[r²SCAN] scheelite-type SrZnF4, V_F (q = 0), F-rich limit: formation energy without structural relaxation = 6.05 eV, change in net magnetisation = 1 μ_B
[r2SCAN+rVV10] cubic AgPd4Te8 [F-43m]: reflectivity (450 nm) = 51 %, reflectivity (550 nm) = 53 %, reflectivity (633 nm) = 49 %, reflectivity (650 nm) = 50 %